According to r2SCAN+U, Ba2FeO3Br (P4/nmm) has a cell volume of 267.5 Å³, a number of formula units Z of 2 and a volume per atom of 19.11 Å³.

According to r²SCAN, Sr2Ag5ScS6 (C2/m) has a cell volume of 600.9 Å³ and a number of atoms in the cell of 28.